Tb2InGe2 [P4/mbm] was studied in r2SCAN, where its mean Tb Bader volume equals 18.4 Å³, its mean In Bader volume equals 27.0 Å³ and its mean Ge Bader volume equals 25.1 Å³. Ti2RhPdCu2Al2 [P-4m2] was studied in r2SCAN, where its Ti–Cu nearest-neighbor distance equals 2.61 Å, its Ti–Rh nearest-neighbor distance equals 2.61 Å, its Cu–Al nearest-neighbor distance equals 2.63 Å, its Rh–Al nearest-neighbor distance equals 2.63 Å and its Pd–Al nearest-neighbor distance equals 2.64 Å. Within r²SCAN+rVV10, Y8AuAs3Te4 [R-3m] is found to have an Y–As nearest-neighbor distance of 2.87 Å, an Y–Au nearest-neighbor distance of 2.88 Å and an Y–Te nearest-neighbor distance of 3.12 Å. Ba9Pt2Au4 [P-3c1] was studied in r2SCAN, where its Ba-5d N(E_F) per eV per Ba atom equals 0.60, its Pt-5d N(E_F) per eV per Pt atom equals 0.059 and its Au-5d N(E_F) per eV per Au atom equals 0.019. Within r2SCAN, PtSe [P42/mmc] (600 K) is found to have an ω at 50% κ_ph accumulation of 46 cm^-1 and an ω at 90% κ_ph accumulation of 100 cm^-1. Pd8Ga2Te [Immm] was studied in r2SCAN, where its unscreened Drude plasma frequency ħω_p equals 4.18 eV, its minimum unscreened plasma energy over polarizations equals 3.94 eV, its plasmonic FOM (−Re ε/Im ε) at 633 nm equals 0.28, its solar energy absorption of an opaque layer equals 36 %, its T_lum (film thickness 10 nm) equals 24 % and its width of the photon-energy range with hyperbolic dispersion equals 0.00 eV. Within PBEsol, Y3PdCd2 [P4/mmm] (remark: without LO-TO splitting) is found to have a maximum zone-center phonon frequency (no LO-TO splitting) of 167 cm^-1. Conduction electrons in BrCl [Cmcm] was studied in r²SCAN with spin–orbit coupling, where its Seebeck coefficient S at T = 600 K and doping concentration 1e+18 cm⁻³ equals -798 μV/K, its Seebeck coefficient S at T = 600 K and doping concentration 1e+19 cm⁻³ equals -600 μV/K, its Seebeck coefficient S at T = 600 K and doping concentration 1e+20 cm⁻³ equals -403 μV/K and its Seebeck coefficient S at T = 600 K and doping concentration 1e+21 cm⁻³ equals -218 μV/K. A Zn_{i} center in K4ZnAs2 [R-3m] (at the chemical potential limit most favorable to the defect) was studied in r²SCAN+rVV10 with HSE06 band edges (remark: further charges may be stable), where its formation energy at the VBM for charge state +2 equals 0.18 eV and its formation energy at the VBM for charge state 0 equals 1.15 eV. BaBi2Al4O12 [I4/m] (300 K) was studied in r2SCAN, where its ω at 50% κ_ph accumulation equals 56 cm^-1 and its ω at 90% κ_ph accumulation equals 171 cm^-1. A nearest-neighbor Si_{In}–C_{P} pair in zinc blende InP was studied in HSE06, where its pairing energy for (C_{P}-Si_{In})× from C_{P}′ + Si_{In}• (positive means attraction) equals 0.54 eV. A Ti_{i} center in Si2ON2 [Cmc21] was studied in DD-RSH-CAM, where its (3+/2+) defect level above the top of the valence band equals 1.30 eV, its (3+/2+) defect level below the bottom of the conduction band equals 6.83 eV, its (2+/+) defect level above the top of the valence band equals 4.99 eV, its (2+/+) defect level below the bottom of the conduction band equals 3.15 eV, its (+/0) defect level above the top of the valence band equals 6.23 eV and its (+/0) defect level below the bottom of the conduction band equals 1.90 eV.